{"compound": "trigonal AuMgBi", "space_group": "P3m1", "method": "PET-OMat-S (machine-learned potential)", "lowest optical phonon at the zone centre (negative if imaginary) [cm⁻¹]": 38.01}
{"compound": "L12 TiPd3", "system": "-1.5% axial strain in the [111] direction", "method": "GGA-PBEsol", "lowest optical phonon at the zone centre (negative if imaginary) [cm⁻¹]": 142.1}
{"compound": "rhombohedral MgAlInSiO6", "space_group": "R3", "method": "MACE-MPA-0 (machine-learned potential)", "lowest optical phonon at the zone centre (negative if imaginary) [cm⁻¹]": 183.8}
{"compound": "tetragonal HfNb2VC4", "space_group": "P4/mmm", "method": "GGA-PBEsol", "lowest optical phonon at the zone centre (negative if imaginary) [cm⁻¹]": 178.2}
{"compound": "orthorhombic NbVWSi6", "space_group": "Fmm2", "method": "PET-MAD-S 1.6 (machine-learned potential)", "lowest optical phonon at the zone centre (negative if imaginary) [cm⁻¹]": 145.7}
{"compound": "orthorhombic BaAgIn2Ge", "space_group": "Imm2", "method": "GGA-PBEsol", "lowest optical phonon at the zone centre (negative if imaginary) [cm⁻¹]": 21.73, "electron-phonon coupling constant λ": 0.422, "electrons' mean free path at 300 K [nm]": 8.785}
{"compound": "tetragonal NbPd4", "space_group": "I4/m", "method": "SevenNet-l3i5 (machine-learned potential)", "lowest optical phonon at the zone centre (negative if imaginary) [cm⁻¹]": 121.5}
{"compound": "RbLiHgF6", "space_group": "P312", "method": "HSE03", "lowest optical phonon at the zone centre (negative if imaginary) [cm⁻¹]": -525.9}
{"compound": "tetragonal InGaAl2N4", "space_group": "P-42m", "system": "(110) plane strained biaxially by +0.8%", "method": "GGA-PBEsol", "lowest optical phonon at the zone centre (negative if imaginary) [cm⁻¹]": 153.1, "mean lattice thermal conductivity at 300 K [W/(m K)]": 79.42, "lattice thermal conductivity across the c axis at 300 K [W/(m K)]": 86.30, "lattice thermal conductivity along the c axis at 300 K [W/(m K)]": 65.66, "mean lattice thermal conductivity at 300 K with a single isotope of each element [W/(m K)]": 80.90}
{"compound": "trigonal In7Zn2", "space_group": "P-31m", "method": "r²SCAN", "remark": "doubtful: it relaxed to a cell whose proportions differ from the given one's by over 8%", "lowest optical phonon at the zone centre (negative if imaginary) [cm⁻¹]": -26.22}
{"compound": "Zr2SiGeO8", "space_group": "I-4m2", "method": "HSE", "lowest optical phonon at the zone centre (negative if imaginary) [cm⁻¹]": 132.3}
{"compound": "triclinic Li2CaMgBr4Cl2", "space_group": "P1", "system": "+2% axial strain in the [010] direction", "method": "GGA-PBEsol", "lowest optical phonon at the zone centre (negative if imaginary) [cm⁻¹]": 54.64, "mean electronic relative permittivity": 3.324, "long-wavelength refractive index (mean over directions)": 1.823}
{"compound": "trigonal In6PBi4Sb", "space_group": "P3m1", "method": "GGA-PBEsol", "lowest optical phonon at the zone centre (negative if imaginary) [cm⁻¹]": 16.97}
{"compound": "trigonal BaZrV2O8", "space_group": "P-3m1", "method": "GGA-PBEsol", "lowest optical phonon at the zone centre (negative if imaginary) [cm⁻¹]": -31.69, "mean electronic relative permittivity": 4.035, "long-wavelength refractive index (mean over directions)": 2.009, "birefringence (extraordinary less ordinary index)": -0.095}
{"compound": "RbK2ReO4", "space_group": "I-4", "system": "at 15 GPa", "method": "GGA-PBEsol", "lowest optical phonon at the zone centre (negative if imaginary) [cm⁻¹]": 100.5, "mean electronic relative permittivity": 3.733, "long-wavelength refractive index (mean over directions)": 1.932, "birefringence (extraordinary less ordinary index)": -0.149}
{"compound": "Mg2Cd3Se2Te3", "space_group": "Imm2", "system": "at 8 GPa", "method": "GGA-PBEsol", "lowest optical phonon at the zone centre (negative if imaginary) [cm⁻¹]": -26.13, "mean electronic relative permittivity": 6.950, "long-wavelength refractive index (mean over directions)": 2.636}
{"compound": "Mn4Fe3Ni", "space_group": "P4/mmm", "method": "MACE-MPA-0 (machine-learned potential)", "lowest optical phonon at the zone centre (negative if imaginary) [cm⁻¹]": 107.9}
{"compound": "BiTeF", "space_group": "P3m1", "system": "-0.8% uniaxial strain along [11-20]", "method": "DFT-LDA", "remark": "doubtful: it relaxed to a cell whose proportions differ from the given one's by over 8%", "lowest optical phonon at the zone centre (negative if imaginary) [cm⁻¹]": 106.1}
{"compound": "monoclinic Nb6C2ON3", "space_group": "Cm", "method": "GGA-PBEsol", "lowest optical phonon at the zone centre (negative if imaginary) [cm⁻¹]": 182.7}
{"compound": "rhombohedral Zr2InC", "space_group": "R3m", "method": "r²SCAN", "lowest optical phonon at the zone centre (negative if imaginary) [cm⁻¹]": 81.28}
{"compound": "triclinic Mg3Hf4Zr2", "space_group": "P-1", "system": "at 3 GPa", "method": "GGA-PBEsol", "lowest optical phonon at the zone centre (negative if imaginary) [cm⁻¹]": 79.64}
{"compound": "trigonal Y3CuZn2", "space_group": "P-3m1", "method": "HSE", "lowest optical phonon at the zone centre (negative if imaginary) [cm⁻¹]": 66.38}
{"compound": "rhombohedral Cd4HgS3Te2", "space_group": "R3m", "system": "applied [11-20]–[1-100] shear of +2.25%", "method": "GGA-PBEsol", "lowest optical phonon at the zone centre (negative if imaginary) [cm⁻¹]": 20.00}
{"compound": "CdO", "space_group": "R3m", "method": "DFT-LDA", "lowest optical phonon at the zone centre (negative if imaginary) [cm⁻¹]": 40.72}